## Cs2Te2S (space group P21)
r2SCAN, of the electrons alone, at long wavelengths results
birefringence: 0.713
refr. index: 2.375

## NaLi2AlF6 (space group P-1)
HSE06 results
theoretical Eg (direct): 10.37 eV

## Cs4ZnAs2 (space group R-3m)
r2SCAN results
volume per atom: 45.9 Å3/atom

## BaZrO3 (space group R-3c)
LDA results
mass density: 6.46 g cm⁻³
experimental value: BaZrO3 (Pm-3m): density 6.26 g/cm³ (pycnometry)